{"formula": "Ca2Pd4InGe3", "sg": "P-4m2", "xc": "r2SCAN meta-GGA", "width of the photon-energy range with hyperbolic dispersion [eV]": 0.00, "mean imaginary part of the interband dielectric function from 800 to 2500 nm": 41}
{"formula": "Mg2Ag5Al3", "sg": "C2/m", "xc": "r2SCAN meta-GGA", "width of the photon-energy range with hyperbolic dispersion [eV]": 0.00, "mean imaginary part of the interband dielectric function from 800 to 2500 nm": 41}